Calculated properties

crystal  space group  functional  remark  result
CuNiO2  C2/m  DFT-PBEsol  other calculations of this phase find no net moment  total magnetic moment 1.00 μB per formula unit
thio-LISICON Li₄GeS₄  -  r2SCAN+rVV10  -  net magnetic moment per formula unit 0.00 μB
Fe4Pt3Au  I4/mmm  DFT-r2SCAN  -  magnetic moment 13.97 μB per formula unit
KPt₃Si  Pm-3m  r2SCAN+rVV10  -  magnetic moment per formula unit 0.00 μB
Mg₂V₃O₈  C2/m  DFT-HSE06  other calculations of this phase find no net moment  magnetic moment 1.00 μB/formula unit
Rb₃Mn₂I₂Br₅  I4/mmm  r2SCAN+U+rVV10  -  net magnetic moment per formula unit 0.00 μB
Sc₅Pt₂Bi  C2/c  DFT-r2SCAN  -  net magnetic moment 0.00 μB per formula unit
orthorhombic indium tungstate  -  DFT-r2SCAN  -  net moment 0.00 μB/formula unit
UReO₆  P4/mmm  r2SCAN+rVV10  -  magnetic moment per formula unit 0.58 μB
ThClF₃  C2/m  DFT-HSE06  -  net moment 0.00 μB/formula unit
KNbS₂  P6₃/mmc  r2SCAN+rVV10  -  total magnetic moment 0.00 μB/formula unit
Sr₃NiIrO₆  R-3c  DFT-r2SCAN  the magnetic order is undecided  net moment 3.00 μB/formula unit